| formula | space group | method | result |
|---|---|---|---|
| Mo6Mg2GdLiO16 | P3m1, #156 | r2SCANh | unit cell volume 297.2 Å³; number of atoms in the cell 26 |
| HfGeO4 | P-4m2, #115 | DFT-PBEsol | cell volume V (6 atoms) 62.63 Å³ |
| Al8Pt3CuTi4 | I4/mmm, #139 | MACE-MPA-0 (machine-learned potential) | unit cell volume (Z = 2) 483.7 Å³ |
| RuCo7 | Fm-3m, #225 | DFT-r2SCAN | unit cell volume 365.4 Å³; number of formula units Z 4 |
| TiVSi2 | Pmmm | DFT-PBE | volume of the unit cell 55.18 Å³; number of atoms in the cell 4 |
| Co2ZrSi2 | I4/mmm | mBEEF | cell volume V 130.3 Å³; number of atoms in the cell 10; volume per atom 13.03 Å³ |
| kieserite-type FeSO4·H2O | - | r2SCAN+U | unit cell volume 367.6 Å³; number of formula units Z 4 |
| Mo3TaW2Nb4 | Amm2, #38 | DFT-r2SCAN | volume of the unit cell 335.7 Å³; number of atoms in the cell 20 |
| NiO | Fm-3m | vdW-DF2 | cell volume V 79.68 Å³; number of formula units Z 4 |
| BiIn2SbO8 | Immm, #71 | DFT (LDA) | unit cell volume 303.6 Å³; number of formula units Z 2 |
| RbIF6 | R-3m, #166 | PET-MAD-S 1.6 (machine-learned potential) | cell volume V (hexagonal axes) 442.5 Å³; number of formula units Z 3; volume per atom 18.44 Å³ |
| YMg3 | I4/mmm, #139 | vdW-DF-cx | unit-cell volume (Z = 4) 393.0 Å³ |